First-principles data

We ran rSCAN on ordered Cd0.25Hg0.75S (space group P-43m) (same cell size and shape as MgHg3S4) and found that its hole effective mass (harmonic mean over directions) is 0.118 mₑ. When zinc-blende lead telluride is calculated with r2SCAN+D3(BJ), the hole effective mass (harmonic mean over directions) is 0.439 mₑ. In experiments on PbTe (rock salt, Fm-3m), the hole mass is 0.2 m_e. When CsRb2Ag3P2 (space group R-3m) is calculated with r2SCAN (remark: doubtful), the hole effective mass (harmonic mean over directions) is 0.733 mₑ. When Nb2Se5 (space group C2/m) is calculated with r2SCAN (remark: doubtful: it relaxed to a cell whose proportions differ from the given one's by over 8%), the hole effective mass (harmonic mean over directions) is 0.878 mₑ. We ran WC on GeBiF5 (space group C2/c) and found that its hole effective mass (harmonic mean over directions) is 0.628 mₑ. When C13H10N4O5 (space group C2) (at p = 1.5 GPa) is calculated with r2SCAN+D3(BJ)-ATM (remark: doubtful), the hole effective mass (harmonic mean over directions) is 2.805 mₑ. When KRbAl2Te4 (space group P2/m) is calculated with r2SCAN, the hole effective mass (harmonic mean over directions) is 1.100 mₑ. When Li2RaGeSe4 (space group I-42m) is calculated with LMBJ, the hole effective mass (harmonic mean over directions) is 0.986 mₑ. We ran r2SCAN on francium astatide (space group Pm-3m) and found that its hole effective mass (harmonic mean over directions) is 0.925 mₑ. When Mg2CdZn2Se5 (space group R3m) is calculated with r2SCAN+D3(BJ)-ATM, the hole effective mass (harmonic mean over directions) is 0.465 mₑ. When ordered K0.75Rb0.25F (space group Cmmm) is calculated with r2SCAN (remark: doubtful), the hole effective mass (harmonic mean over directions) is 3.223 mₑ. When silica (space group Ama2) (at p = 12 GPa) is calculated with mBJ (remark: doubtful), the hole effective mass (harmonic mean over directions) is 5.657 mₑ. When C10H12N2 (space group P21/c) (at p = 1 GPa) is calculated with r2SCAN+D3(BJ), the hole effective mass (harmonic mean over directions) is 1.720 mₑ. We ran r2SCAN on CaMgTeSO8 (space group P3m1) (remark: doubtful) and found that its hole effective mass (harmonic mean over directions) is 4.257 mₑ. When SrZrSe3 (space group Pnma) is calculated with GLLB-SC, the hole effective mass (harmonic mean over directions) is 0.417 mₑ. We ran rev-vdW-DF2 on ZnAl2Se4 (space group R-3m) (+1% biaxial strain in the (0001) plane) and found that its hole effective mass (harmonic mean over directions) is 0.690 mₑ, its strain energy is 1.633 meV atom⁻¹ and its mean in-plane normal stress in the tension-positive convention is 1.155 GPa.